DFT results

Q: What does PET-OMat-S (machine-learned potential) give for AgHfSb (space group P4/nmm) (remark: doubtful: it relaxed to a cell whose proportions differ from the given one's by over 8%)?
A: The volume of the conventional unit cell is 136.8 Å³ and the number of formula units Z is 2.